Calculated properties

With r²SCAN, we obtain for monoclinic SrLu2F8 (space group C2/m, no. 12) a quadrupole coupling size (Lu) of 889 MHz and a highest NQR line (Lu) of 190 MHz.
With PET-OMAD-S (machine-learned potential), we obtain for delafossite AgAlO2 (space group R-3m) (at 12 GPa) a lowest optical phonon at the zone centre (negative if imaginary) of 87.53 cm⁻¹.
With r2SCAN+rVV10, we obtain for non-crystalline Ge11Sb11Se39Te39 (remark: a learned potential made the glass) a density of 5.169 g/cm³, a Young's modulus of 18.4 GPa, a mean coordination of 2.43, a mean bond length of 2.613 Å and a formation energy of -0.0529 eV/atom.
With r2SCAN with HSE06 band edges, we obtain for a vacant oxygen site in rhombohedral BaAl2O(BO3)2 (space group R32, no. 155) (Wyck. 18f, x/a = 0.03, y/b = 0.57, z/c = 0.93) an emission width at 300 K (electron capture at charge +2) of 0.85 eV.
Calculations on rhombohedral Y4Pd2Zn (space group R-3m, no. 166) with r²SCAN yield a permittivity at 633 nm (ε1) of -4.1 and a permittivity at 633 nm (ε2) of 7.9.
With r2SCAN+rVV10 shifted to the HSE06 gap, we obtain for orthorhombic RbZnPuSe3 (space group Cmcm, no. 63) a refractive index at long wavelengths of 2.25, an electronic permittivity of 5.04, a refractive index at 589 nm of 2.38, a birefringence at long wavelengths of 0.187, a birefringence at 589 nm of 0.296 and an onset of direct absorption at 1 per μm of 2.64 eV.
With WC, we obtain for a tin substitutional on germanium in orthorhombic ordered Ge0.125Si0.875 (space group Pmn21, no. 31) (1 out of 4) (remark: doubtful: it includes the strain energy of another functional's geometry) a substitution energy of 0.52 eV.
With r2SCAN + SOC, we obtain for Hf2Pt2GaSb (space group I-42d) (remark: The undoped crystal's own electrons and holes change the coefficient by 10 μV/K or more up to 10¹⁸ per cm³ at 900 K, and the second set's often at heavier doping and lower temperature too. Those values hang on the gap, and on giving electrons and holes the same relaxation time. HSE06 gives these bands a gap of 1.20 eV) a undoped Seebeck coefficient with scattering by density of states (600 K) of 58 μV/K and a undoped Seebeck coefficient with scattering by density of states (900 K) of 62 μV/K.